Simulation summary

Ba₃Ag₂Te₄ [C2/m] by HSE06 with spin–orbit coupling -> electrical conductivity per relaxation time σ/τ of the undoped material at 900 K 7.7e-05 ×10¹⁸ per Ω m s
ZrTi3Si4 [Cm], +2% uniaxial strain along [100], other dimensions held by r²SCAN+D3(BJ) -> density of electronic states g(E) within roughly 0.2 eV on either side of the Fermi level 0.352 states/eV per atom, elastic strain energy 4.221 meV per atom, uniaxial stress (+ tensile, − compressive) 4.391 GPa
SrTeBr₆ [C2/m] by r²SCAN+rVV10 -> E_above_hull 80 meV per atom, cohesive energy per atom 2.75 eV/atom, crystal density 4.15 g/cm^3, formation energy with SOC -1.073 eV/atom
Li₂Ag(CO₃)₂ [P-1] by r²SCAN -> Néel temperature 3.8 K, mean-field critical temperature 11 K, θ_CW 8.0 K, magnon bandwidth 11 meV, maximum spin-wave velocity 1.4 km s⁻¹, minimum spin-wave velocity 0.08 km s⁻¹
WGe5C6 [C222] by PET-OMat-S (machine-learned potential) -> lowest optical phonon frequency at Γ (imaginary shown as negative) 135.6 cm^-1
Tb₃CuSnS₇ [P6₃] by r²SCAN shifted to the HSE06 gap -> zero-frequency electronic refractive index 2.60, ion-clamped dielectric constant 6.76, refractive index at a wavelength of 589 nm 2.78, double refraction at long wavelengths 0.024, 589 nm birefringence 0.042, threshold energy for direct absorption of 1 per micrometer 2.78 eV
a-GeAsSeS (atomic ratio Ge:As:Se:S = 27:23:31:19) by r²SCAN+rVV10 (remark: a learned potential made the glass) -> volumetric mass density 4.03 g/cm^3
ScCoC2 [P4/nmm] by r²SCAN -> first-neighbor distance r(C–C) 1.41 Å, d_NN(Co–C) 1.99 Å, d_NN(Sc–C) 2.20 Å
PdPt3Bi4 [P-3m1] by PBEsol -> V/N 22 A^3/atom
RbScS₂ [R-3m], at 600 kelvin by r²SCAN -> phonon frequency at 50% of cumulative κ_lat (grain size 100 nm) 82 cm^-1, phonon frequency at 90% of cumulative κ_lat (grain size 100 nm) 245 cm^-1
BeCN₂ [Cmc2₁] by derived from r²SCAN and from AFQMC on cohesion (with the RPA's size correction) -> E_coh/V (AFQMC) 0.762 eV/Å³
TaC₁₀N₂H₁₀Cl₄ [C2/m] by r²SCAN+rVV10 -> average Bader charge of N -1.40 e, average Bader charge of H 0.09 e, average Bader charge of Ta 2.44 e, average Bader charge of C 0.19 e, average Bader charge of Cl -0.62 e
Zr on Ga2AsSb(001) by r²SCAN -> interface energy per unit area -1.74 J m⁻²
ordered InAs₀.₂₅Sb₀.₇₅(010) [C2/m], 6.2 Å thin film by r²SCAN -> nearest-neighbor distance averaged over all atoms 2.890 Å, distance between the top and bottom atomic planes of the slab 4.609 Å, minimum interatomic distance 2.769 Å
Cu₂CdSiSe₄ [I-42m] by r²SCAN -> calculated bandgap 0.8 eV
C₁₄H₃₄N₁₂O₁₂S₄ [P-1] by r²SCAN+rVV10 -> n(N 2p) per atom summed over filled states 4.2, centroid of the occupied N 2p PDOS (E_VBM = 0) -5.11 eV, n(S 3p) per atom summed over filled states 1.4, centroid of the occupied S 3p PDOS (E_VBM = 0) -6.39 eV
C₆H₄Cl₂N₂NiS [Pmma] by r²SCAN+rVV10 -> chlorine electric field gradient (V_zz) -9.39 ×10²¹ V/m², asymmetry parameter of the electric field gradient at Cl 0.48, absolute value of eQV_zz/h at the chlorine nucleus 18.5 MHz, highest nuclear quadrupole resonance frequency of chlorine 9.63 MHz
Zn3CdGa2P2N8 [P1] by HSE06 -> calculated lowest direct band-gap energy E_dir 3.105 eV
MgPd₂Cu₂ [C2/m] by r²SCAN -> free-carrier plasma frequency 6.53 eV, r.m.s. Fermi speed 8.08 ×10⁵ m/s, electrical resistivity times electron MFP 9.74 ×10⁻¹⁶ Ω m², minimum unscreened plasma frequency 6.42 eV, highest plasma frequency ω_p in any direction 6.65 eV, figure of merit ρλ along the optimal transport axis 9.08 ×10⁻¹⁶ Ω m²
Sr3MnSi2O8 [P-3m1] by HSE06 -> maximum magnitude of the atomic-sphere moment μ(Mn) 4.24 μB
orthorhombic antiperovskite Sr₃SiO, oxygen-on-silicon antisite by r²SCAN+rVV10 with HSE06 band edges (remark: further charges may be stable) -> number of unpaired electrons in the +1 charge state 1, number of unpaired electrons in the 0 charge state 0.00
Nb2PtLi3 [Pmm2], on the lattice of Nb2PtPd3 by r²SCAN -> nearest-neighbor distance averaged over all atoms 2.641 Å, mean Li-site bond distance (CN = 12) 2.817 Å
BaRhSbF [P4/nmm] by r²SCAN -> ΔH_f -2.1 eV/atom
Rb₂CaNiF₆ [Fm-3m] by r²SCAN+U -> rubidium electric field gradient (V_zz) 0.00 ×10²¹ V/m², calcium electric field gradient (V_zz) 0.00 ×10²¹ V/m², nickel electric field gradient (V_zz) 0.00 ×10²¹ V/m², fluorine electric field gradient (V_zz) 5.74 ×10²¹ V/m², asymmetry parameter of the electric field gradient at F 0.00
CsNp₂Cl₆ [C2/m] by r²SCAN+rVV10 -> E_above_hull 135 meV per atom, cohesive energy per atom 4.33 eV/atom, crystal density 4.04 g/cm^3, formation energy with SOC -2.194 eV/atom
6H-perovskite Ba₄Sb₂O₉ [P6₃/mmc] by r²SCAN -> Bader volume averaged over Ba sites 25.6 Å³, Bader volume averaged over Sb sites 9.2 Å³, Bader volume averaged over O sites 16.0 Å³
CsCl-type PdIn, +3.6% isotropic strain within the (110) plane by SCAN -> reflectivity at 589 nm 49.70 %, refractive index at a wavelength of 589 nm 1.780, Im(ñ) at 589 nm 2.535, refractive index at a wavelength of 193 nm 1.520, Im(ñ) at 193 nm 2.196
MnCrTeO6 [C2/c] by r²SCAN+U -> absolute value of eQV_zz/h at the chromium nucleus 4.28 MHz, highest nuclear quadrupole resonance frequency of chromium 2.26 MHz, tellurium electric field gradient (V_zz) -11.9 ×10²¹ V/m², asymmetry parameter of the electric field gradient at Te 0.25
NbCo [Cmcm] by r²SCAN -> ρ × λ (worst axis) 41.1 ×10⁻¹⁶ Ω m²
La₂Ta₂O₇F₂ [C2/m] by r²SCAN -> m_e*[010] 1.3 m₀, conduction-band effective mass at 23° from [10−1] 5.6 m₀, conduction-band effective mass at 23° from [101] 13 m₀
Sr₂Zn₂O₂SeS [P3m1], substitutional aluminum impurity at the zinc site, on the 1c lattice site with fractional coordinates 2/3, 1/3, 0.78 by r²SCAN with HSE06 band edges -> charge-state transition level (+/0) referenced to the VBM 3.06 eV, charge-state transition level (+/0) under the CBM 0.03 eV
MgCrO₄ [Cmcm] by r²SCAN+U -> ΔH_f -2.2 eV/atom; vs measured: MgCrO4 (phase not stated): formation enthalpy = -318.3 kcal/mol